Computed values

Compound  Case  Functional  Frequency below which heat is carried (50%) [cm-1]  Frequency below which heat is carried (90%) [cm-1]
β-manganese tetraborate  at T = 600 K  r²SCAN+U  116  466